Calculated properties

Q: What does LAK give for LuInP2O8 (I-4m2)?
A: The conventional cell volume is 273.8 Å³ and the number of formula units Z is 2.

Q: What does r2SCAN give for tetragonal Mg$_2$SrPAs (P4mm)?
A: The unit cell volume is 135.4 Å³ and the number of formula units Z is 1.

Task: estimate the WC result for CuGaS2 (Fdd2).
Answer: unit cell volume (32 atoms) 594.1 Å³

Task: estimate the r2SCAN result for rhombohedral SnCaTe$_2$ (R$\bar{3}$m).
Answer: conventional cell volume (hexagonal axes, 12 atoms) 395.0 Å³

Q: What does HSE06 give for monoclinic ZnNaRbS$_2$ (C2/c)?
A: The unit cell volume (20 atoms) is 515.9 Å³ and the volume per atom is 25.79 Å³.

Task: estimate the HSE06+D3 result for trigonal GaSCl (P3m1).
Answer: unit-cell volume 72.35 Å³ and number of atoms in the cell 3

Task: estimate the PET-MAD-S 1.6 (machine-learned potential) result for orthorhombic Co$_2$Mo$_2$TiSi$_3$ (Cmcm).
Answer: unit cell volume (32 atoms) 418.1 Å³ and volume per atom 13.07 Å³

Q: What does PET-OMat-S+D3(BJ) (machine-learned potential) give for rhombohedral In$_4$PAs$_3$ (R3m)?
A: The unit cell volume (hexagonal axes) is 667.6 Å³ and the number of formula units Z is 3.

Task: estimate the r2SCAN+rVV10 result for monoclinic CaI$_3$SCN (P2$_1$/m).
Answer: cell volume (14 atoms) 455.7 Å³

Task: estimate the AM05 result for tetragonal RhNiScSi$_2$ (I$\bar{4}$m2).
Answer: unit cell volume (10 atoms) 143.0 Å³

Q: What does vdW-DF2 give for rhombohedral Co$_2$Cr$_2$C (R$\bar{3}$m)?
A: The volume of the conventional unit cell (hexagonal axes, Z = 3) is 164.5 Å³ and the volume per atom is 10.97 Å³.

Q: What does HISS give for α-AuTi?
A: The volume of the conventional unit cell (Z = 2) is 66.27 Å³ and the volume per atom is 16.57 Å³.

Q: What does PET-OMAD-S (machine-learned potential) give for SrCaPtCuAl4 (P1)?
A: The volume of the unit cell is 487.4 Å³ and the number of atoms in the cell is 24.

Q: What does PBEsol give for Cs3ErBr6 (Fm-3m)?
A: The volume of the unit cell (Z = 4) is 1788 Å³ and the volume per atom is 44.70 Å³.

Task: estimate the r2SCAN result for tetragonal Ag$_2$RbAs (P4/nmm).
Answer: volume of the unit cell (Z = 2) 234.0 Å³

Task: estimate the r2SCAN result for hexagonal Ni$_3$Nb$_2$Ge (P6$_3$/mmc).
Answer: unit cell volume (12 atoms) 159.7 Å³